According to r2SCAN, the vanadium iron silicide V12FeSi3 (Pmmm, #47) has an electric field gradient (EFG) Vzz at iron nuclei of 0.33 ×10²¹ V/m² and an EFG asymmetry (Fe) of 0.14.

At the r2SCAN+U level, AgCu(SeO4)2 (P-1, #2) shows an electric field gradient (EFG) Vzz at silver nuclei of -10.1 ×10²¹ V/m², an EFG asymmetry (Ag) of 0.16, an electric field gradient (EFG) Vzz at copper nuclei of -19.5 ×10²¹ V/m², an EFG asymmetry (Cu) of 0.07, a modulus of the copper nuclear quadrupole coupling e²Qq/h of 104 MHz and a highest Cu NQR frequency of 52.0 MHz.

According to r2SCAN+rVV10, K2PbHgBr6 (R3) has an electric field gradient (EFG) Vzz at lead nuclei of 3.04 ×10²¹ V/m² and an EFG asymmetry (Pb) of 0.00.

At the r2SCAN+rVV10 level, Ca3SbP (P21/c, #14) shows an electric field gradient (EFG) Vzz at antimony nuclei of -3.50 ×10²¹ V/m², an EFG asymmetry (Sb) of 0.56, a modulus of the antimony nuclear quadrupole coupling e²Qq/h of 45.9 MHz, a highest Sb NQR frequency of 13.1 MHz, an electric field gradient (EFG) Vzz at phosphorus nuclei of -2.00 ×10²¹ V/m² and an EFG asymmetry (P) of 0.42.

According to r2SCAN, SnWO4 (P2/c) has an electric field gradient (EFG) Vzz at tin nuclei of -13.7 ×10²¹ V/m², an EFG asymmetry (Sn) of 0.57, an electric field gradient (EFG) Vzz at tungsten nuclei of 16.5 ×10²¹ V/m² and an EFG asymmetry (W) of 0.47.

At the r2SCAN level, the Ra-Tl compound RaTl3 (P63/mmc, #194) shows an electric field gradient (EFG) Vzz at radium nuclei of -0.38 ×10²¹ V/m², an EFG asymmetry (Ra) of 0.00, an electric field gradient (EFG) Vzz at thallium nuclei of 2.18 ×10²¹ V/m² and an EFG asymmetry (Tl) of 0.48.

According to r2SCAN, Ba2MgNiIn6 (R-3m) has an electric field gradient (EFG) Vzz at barium nuclei of -1.95 ×10²¹ V/m², an EFG asymmetry (Ba) of 0.00, a modulus of the barium nuclear quadrupole coupling e²Qq/h of 11.1 MHz, a highest Ba NQR frequency of 5.57 MHz, an electric field gradient (EFG) Vzz at magnesium nuclei of -0.04 ×10²¹ V/m² and an electric field gradient (EFG) Vzz at nickel nuclei of -1.11 ×10²¹ V/m².

At the r2SCAN level, CaZr3Rh4 (R-3m) shows an electric field gradient (EFG) Vzz at calcium nuclei of 0.53 ×10²¹ V/m², an EFG asymmetry (Ca) of 0.00, a modulus of the calcium nuclear quadrupole coupling e²Qq/h of 0.525 MHz and a highest Ca NQR frequency of 0.113 MHz.

According to r2SCAN, the barium zinc fluoride BaZnF4 (Cmc21, #36) has an electric field gradient (EFG) Vzz at barium nuclei of 13.1 ×10²¹ V/m², an EFG asymmetry (Ba) of 0.26, a modulus of the barium nuclear quadrupole coupling e²Qq/h of 74.8 MHz, a highest Ba NQR frequency of 37.8 MHz, an electric field gradient (EFG) Vzz at zinc nuclei of 3.59 ×10²¹ V/m² and an EFG asymmetry (Zn) of 0.53.

According to r2SCAN, the cesium protactinium oxide CsPa2O6 (Fd-3m, #227) has an electric field gradient (EFG) Vzz at cesium nuclei of 0.00 ×10²¹ V/m², an electric field gradient (EFG) Vzz at oxygen nuclei of 1.44 ×10²¹ V/m², an EFG asymmetry (O) of 0.28, a modulus of the oxygen nuclear quadrupole coupling e²Qq/h of 0.891 MHz and a highest O NQR frequency of 0.263 MHz.

According to r2SCAN, RbIO3 (R3m, #160) has an electric field gradient (EFG) Vzz at rubidium nuclei of 0.57 ×10²¹ V/m², an EFG asymmetry (Rb) of 0.00, a modulus of the rubidium nuclear quadrupole coupling e²Qq/h of 1.86 MHz, a highest Rb NQR frequency of 0.928 MHz, an electric field gradient (EFG) Vzz at iodine nuclei of -53.0 ×10²¹ V/m² and an EFG asymmetry (I) of 0.00.

According to r2SCAN, the lanthanum tungsten nitride LaWN3 (R3m, #160) has an electric field gradient (EFG) Vzz at lanthanum nuclei of 0.035 ×10²¹ V/m², an EFG asymmetry (La) of 0.00, a modulus of the lanthanum nuclear quadrupole coupling e²Qq/h of 0.176 MHz, a highest La NQR frequency of 0.038 MHz, an electric field gradient (EFG) Vzz at tungsten nuclei of 15.0 ×10²¹ V/m² and an EFG asymmetry (W) of 0.00.

At the r2SCAN level, Sc6AgTe2 (P-62m) shows an electric field gradient (EFG) Vzz at silver nuclei of 11.6 ×10²¹ V/m², an EFG asymmetry (Ag) of 0.00, an electric field gradient (EFG) Vzz at tellurium nuclei of -7.91 ×10²¹ V/m² and an EFG asymmetry (Te) of 0.00.

According to r2SCAN+rVV10, the potassium chromium neptunium sulfide K3CrNp3S8 (R-3m, #166) has an electric field gradient (EFG) Vzz at potassium nuclei of -2.25 ×10²¹ V/m², an EFG asymmetry (K) of 0.05, a modulus of the potassium nuclear quadrupole coupling e²Qq/h of 3.28 MHz, a highest K NQR frequency of 1.64 MHz, an electric field gradient (EFG) Vzz at chromium nuclei of -0.90 ×10²¹ V/m² and an EFG asymmetry (Cr) of 0.00.

At the r2SCAN+rVV10 level, the mercury tantalum sulfide HgTaS2 (R-3m, #166) shows an electric field gradient (EFG) Vzz at tantalum nuclei of -15.6 ×10²¹ V/m², an EFG asymmetry (Ta) of 0.00, a modulus of the tantalum nuclear quadrupole coupling e²Qq/h of 1193 MHz, a highest Ta NQR frequency of 256 MHz, an electric field gradient (EFG) Vzz at sulfur nuclei of -0.13 ×10²¹ V/m² and an EFG asymmetry (S) of 0.00.

At the r2SCAN+rVV10 level, RbAgHfTeSe2 (P21/m, #11) shows an electric field gradient (EFG) Vzz at rubidium nuclei of -2.10 ×10²¹ V/m², an EFG asymmetry (Rb) of 0.91, a modulus of the rubidium nuclear quadrupole coupling e²Qq/h of 6.77 MHz, a highest Rb NQR frequency of 3.83 MHz, an electric field gradient (EFG) Vzz at silver nuclei of -0.66 ×10²¹ V/m² and an EFG asymmetry (Ag) of 0.91.